| compound | space group | method | result |
|---|---|---|---|
| AuMg₄Pt | R-3m | r2SCAN | Mg–Pt nearest-neighbor distance 2.67 Å; Mg–Au nearest-neighbor distance 2.76 Å |
| CaIrSn | P4/nmm | r2SCAN | abs. cross section per particle volume (small sphere in water, 400–700 nm) 17 μm²/μm³; abs. cross section per particle volume (small sphere in water, 700–1350 nm) 5.0 μm²/μm³ |
| Tb3CuSnSe7 | P63 | r2SCAN | Tb 5d orbital occupancy per atom 1.8; Cu 3d orbital occupancy per atom 9.7; band center ε_3d − E_VBM of occupied Cu states -1.71 eV; Sn 5s orbital occupancy per atom 1.3; band center ε_5s − E_VBM of occupied Sn states -8.24 eV; Sn 5p orbital occupancy per atom 2.0 |
| Fe₄NiPd₂Rh | P4/mmm | PBEsol | net magnetic moment μ 1.63 μB/atom |